Calculated properties

When SrGaAsO (P6_3mc, hexagonal) is calculated with r²SCAN (remark: signs depend on the cell's orientation), the piezoelectric stress coefficient (e15) is 0.45 C/m², the piezoelectric stress coefficient (e31) is 0.32 C/m² and the piezoelectric stress coefficient (e33) is 0.06 C/m².
When interstitial H in Ba2BiSbO6 (R-3) (in the growth that favours it most) is calculated with r²SCAN with HSE06 band edges, the formation energy with Fermi level at valence band top (charge -1) is 4.46 eV.